Calculated properties

At the r²SCAN level, EuBi₂O₄Br in P4/mmm, tetragonal shows a bismuth 6p occupation number per atom of 1.4, a DOS-weighted average of E − E_VBM over occupied Bi 6p states of -3.59 eV, an oxygen 2p occupation number per atom of 4.9, a DOS-weighted average of E − E_VBM over occupied O 2p states of -2.48 eV, a bromine 4p occupation number per atom of 5.5 and a DOS-weighted average of E − E_VBM over occupied Br 4p states of -1.83 eV.
According to r2SCAN+U, BaDyFe4O7 in P1 has an average Bader charge of Ba of 1.58 e, an average Bader charge of Dy of 2.21 e, an average Bader charge of Fe of 1.45 e and an average Bader charge of O of -1.37 e.
At the r2SCAN shifted to the HSE06 gap level, Ag₃(PF₆)Cl₂ in C2/m, monoclinic shows a direct optical absorption onset E_onset at 1 μm⁻¹ of 4.84 eV, a calculated absorption onset energy minus bandgap of 1.20 eV, a direct optical absorption onset E_onset at 10 μm⁻¹ of 5.60 eV, a direct optical absorption coefficient α at λ = 589 nm of 0.00 per μm and an ideal solar conversion efficiency of a 0.5 micron thick PV cell without phonon-assisted absorption of 0.0 %.
According to r²SCAN, CuInAl in P4/nmm, tetragonal has a λ at the reflectance dip of 650 nm and a reflectance at the dip of 47 %.
According to HSE, AgInSe₂O₈ in C2/m, monoclinic has a formation enthalpy of -0.80 eV/atom.
At the r²SCAN level, BiRhTe in P2₁3, cubic shows an electron band mass of 1.20 m₀.
At the r²SCAN level, L12 Ni₃Sn in Pm3̄m, cubic shows an average on-site IFC (Ni) of 125 N/m and an average on-site IFC (Sn) of 194 N/m.
According to r²SCAN, Ni3Pt in C2/m has a log-log slope of magnetic moment versus volume of 0.95 and a K of 209 GPa.
According to r2SCAN+rVV10 with HSE06 band edges, a film of PtCoO₂ (0001) on Sb₂S₃ (101) (remark: this method failed a lab check: a barrier's change between two metals on one substrate) has an n-type SBH of 1.18 eV and a p-type SBH of 0.61 eV.
At the r²SCAN level, Zr₂Cu₂In in P4/mbm, tetragonal shows a Cu NQCC (absolute value) of 12.0 MHz, a highest nuclear quadrupole resonance frequency of copper of 6.81 MHz, a Vzz at the In nucleus of 8.27 ×10²¹ V/m², an asymmetry parameter η of the In EFG tensor of 0.00, an In NQCC (absolute value) of 154 MHz and a highest nuclear quadrupole resonance frequency of indium of 25.7 MHz.
At the r²SCAN level, the (001) surface of LiGe in I41/amd (ending in Li over Ge) shows an electron work function of 3.38 eV.
At the GGA-PBEsol level, ordered FrBr₀.₈I₀.₂ in Immm, orthorhombic shows a calculated minimum direct band gap of 3.439 eV.